Simulation summary

rhombohedral Na₈O₁₈Si₇ in No. 166 was studied in r2SCAN, where its stiffness matrix element C11 equals 246 GPa, its stiffness matrix element C12 equals 93.4 GPa, its stiffness matrix element C13 equals 71.7 GPa, its stiffness matrix element C33 equals 220 GPa, its stiffness matrix element C44 equals 64.1 GPa and its stiffness matrix element C14 equals 9.1 GPa.

Within r2SCAN, cubic AlCuPdPt in No. 216 (remark: elastically unstable) is found to have a stiffness matrix element C11 of 153 GPa, a stiffness matrix element C12 of 216 GPa and a stiffness matrix element C44 of 99.7 GPa.

Within r2SCAN, rhombohedral AuPt₂Sc₄Zn in No. 166 is found to have a stiffness matrix element C11 of 188 GPa, a stiffness matrix element C12 of 97.6 GPa, a stiffness matrix element C13 of 88.1 GPa, a stiffness matrix element C33 of 170 GPa, a stiffness matrix element C44 of 37.2 GPa and a stiffness matrix element C14 of -9.9 GPa.

Within r2SCAN, rhombohedral beryllium phosphorus nitride (BeP₂N₄) in No. 148 is found to have a stiffness matrix element C15 of 0.8 GPa.

Within r2SCAN, K3LiZn2H8 in P-3m1 is found to have a stiffness matrix element C11 of 46.3 GPa, a stiffness matrix element C12 of 16.1 GPa, a stiffness matrix element C13 of 5.9 GPa, a stiffness matrix element C33 of 52.9 GPa, a stiffness matrix element C44 of 12.1 GPa and a stiffness matrix element C14 of 0.9 GPa.

monoclinic LaO₆Y₃ in No. 5 was studied in r2SCAN, where its stiffness matrix element C11 equals 217 GPa, its stiffness matrix element C12 equals 107 GPa, its stiffness matrix element C13 equals 91.1 GPa, its stiffness matrix element C22 equals 203 GPa, its stiffness matrix element C23 equals 108 GPa and its stiffness matrix element C33 equals 218 GPa.

Within r2SCAN, monoclinic ordered PbZr₀.₇₅Ti₀.₂₅O₃ in No. 8 is found to have a stiffness matrix element C44 of 60.3 GPa, a stiffness matrix element C55 of 68.6 GPa, a stiffness matrix element C66 of 36.3 GPa, a stiffness matrix element C15 of 8.0 GPa, a stiffness matrix element C25 of 10.6 GPa and a stiffness matrix element C35 of 21.2 GPa.

triclinic C₁₂H₁₃N₃O in No. 2 was studied in r2SCAN+rVV10, where its stiffness matrix element C11 equals 19.2 GPa, its stiffness matrix element C12 equals 10.4 GPa, its stiffness matrix element C13 equals 10.1 GPa, its stiffness matrix element C22 equals 17.0 GPa, its stiffness matrix element C23 equals 4.3 GPa and its stiffness matrix element C33 equals 31.4 GPa.

cubic B₆Mg₄O₁₃ in No. 217 was studied in r2SCAN, where its stiffness matrix element C11 equals 301 GPa, its stiffness matrix element C12 equals 125 GPa and its stiffness matrix element C44 equals 96.2 GPa.

orthorhombic Ga₉Pd₂Sr₃ in No. 71 was studied in r2SCAN, where its stiffness matrix element C44 equals 47.5 GPa, its stiffness matrix element C55 equals 48.9 GPa and its stiffness matrix element C66 equals 44.8 GPa.

La2Pd2SiAs in P-6m2 was studied in r2SCAN, where its stiffness matrix element C11 equals 168 GPa, its stiffness matrix element C12 equals 102 GPa, its stiffness matrix element C13 equals 58.7 GPa, its stiffness matrix element C33 equals 130 GPa and its stiffness matrix element C44 equals 36.6 GPa.

monoclinic FFeO₄P in No. 15 was studied in r2SCAN+U, where its stiffness matrix element C11 equals 124 GPa, its stiffness matrix element C12 equals 8.1 GPa, its stiffness matrix element C13 equals 46.0 GPa, its stiffness matrix element C22 equals 18.4 GPa, its stiffness matrix element C23 equals 2.8 GPa and its stiffness matrix element C33 equals 130 GPa.